[PET-MAD-S 1.6 (machine-learned potential)] Rb2Cu2HfS4 (space group C222), +3% uniaxial strain parallel to [001]: strain energy = 4.453 meV/atom, uniaxial stress (+ tensile, − compressive) = 1.945 GPa
[r²SCAN] LaAuSi (space group P-6m2), (11-20) surface, 4.3 Å film: surface energy = 1.31 J m-2
[SevenNet-l3i5 (machine-learned potential)] Pd4Au5 (space group I4/mmm): minimum optical phonon frequency ω_min at the Γ point (imaginary modes negative) = 71.76 cm-1
[r²SCAN] L12-ordered Cu3Ag, V_Cu^{×} center, μ_Cu at the Cu-rich limit: E_f (unrelaxed) = 0.87 eV, change in total magnetic moment = 0.0 Bohr magnetons
[r2SCAN+rVV10] CaP15 (space group P-1): n(P 3p) per atom summed over filled states = 3.4, centroid of the occupied P 3p PDOS (EF = 0) = -5.29 eV
[HSE06+SOC] BaSr2O3 (space group Immm), holes: peak τ-scaled power factor σS²/τ at 300 K = 52 ×10¹⁰ W/(m K² s), peak τ-scaled power factor σS²/τ at 600 K = 74 ×10¹⁰ W/(m K² s), peak τ-scaled power factor σS²/τ at 900 K = 85 ×10¹⁰ W/(m K² s)
[GGA-PBEsol] TaHg3 (space group P-6m2), lattice parameters set to TaAu3 values: compression modulus = 240 GPa
[HSE06] YBi3V4O16 (space group C222): theoretical SOC-corrected band gap = 3.69 eV
[r²SCAN] CrNi14Zn (space group P4/mmm): main component Vzz of the EFG tensor at Cr = -0.36 ×10²¹ V/m², Cr quadrupolar asymmetry parameter ηQ = 0.00, magnitude of CQ(Cr) = 1.30 MHz, highest NQR transition frequency for Cr = 0.651 MHz, main component Vzz of the EFG tensor at Zn = 0.11 ×10²¹ V/m², Zn quadrupolar asymmetry parameter ηQ = 0.00
[r²SCAN] Ca3ZnIn2 (space group Cmmm): magnitude of CQ(In) = 19.4 MHz, highest NQR transition frequency for In = 3.23 MHz
[r2SCAN with the coupling to phonons] SrCaZn2 (space group Pmc21): Sommerfeld coefficient γ (r2SCAN, SOC-corrected where applicable) = 9.25 mJ/(mol K²)
[r2SCAN+rVV10] AgAuSe4 (space group P21/m): interband imaginary permittivity ε″ at 0.5 eV = 0.00, interband imaginary permittivity ε″ at 0.75 eV = 0.24, interband imaginary permittivity ε″ at 1 eV = 2.3, interband imaginary permittivity ε″ at 1.25 eV = 8.6, interband imaginary permittivity ε″ at 1.5 eV = 15, interband imaginary permittivity ε″ at 2 eV = 14
[r²SCAN] PdTeSe (space group P21/m): minimum palladium–selenium bond distance d_min = 2.57 Å, minimum palladium–tellurium bond distance d_min = 2.65 Å
[r²SCAN] Ti10PdSb5 (space group I422): spectral reflectance R(λ) at 450 nm = 42 %, spectral reflectance R(λ) at 550 nm = 40 %, spectral reflectance R(λ) at 633 nm = 47 %, spectral reflectance R(λ) at 650 nm = 49 %
[GGA-PBEsol] ordered Ba0.2Sr0.8O (space group C2/m): E_form = -2.78 eV per atom
[r2SCAN+rVV10] TiN(001) on CaTiO3(001) (orthorhombic perovskite structure) (remark: this method failed a lab check: a work of adhesion's change between two substrates): work of separation (WoS) = 1.47 J m-2, work of adhesion Wad (at most 2γ_metal) = 1.47 J m-2, equilibrium wetting angle θeq = 100 deg
[HSE06] AgCoSeS (space group Cm) (remark: doubtful: the cell and its end members may not have kept one structure): excess enthalpy over a mechanical mixture of R-3m AgCoS2 and R-3m AgCoSe2 = 4.634 meV/atom
[r²SCAN] Sc4PSe3 (space group Cmmm): elastic tensor component C44 = 40.9 GPa, elastic tensor component C55 = 85.4 GPa, elastic tensor component C66 = 41.6 GPa
[r²SCAN] Fe7Ni2 (space group C2/m): E_form = -0.04 eV per atom
[r2SCAN+rVV10 with HSE06 band edges] AlPS4 (space group P-42c): p-type pinning level above the valence band edge = -0.14 eV
[r²SCAN] YPS4 (space group I41/acd), 600 K: frequency below which phonons contribute 50% of κL = 33 cm-1, frequency below which phonons contribute 90% of κL = 72 cm-1
[r2SCAN+rVV10] Eu3AsSe2 (space group Immm): theoretical energy gap for the semiconducting spin direction = 1.16 eV
[HSE06] non-crystalline Ge33.33O66.67, W_Ge center (remark: this method missed its lab check; a learned potential made the glass): standard deviation of the vertical +2 → +1 trap level above the valence band edge, taken over sites = 0.17 eV, standard deviation of the vertical +1 → +2 trap level above the valence band edge, taken over sites = 0.26 eV, standard deviation of the vertical 0 → +1 trap level above the valence band edge, taken over sites = 0.32 eV, standard deviation of the vertical -1 → 0 trap level above the valence band edge, taken over sites = 0.45 eV
[r²SCAN] KMoO2(PO4) (space group Fddd): total (electronic + ionic) dielectric constant = 9.5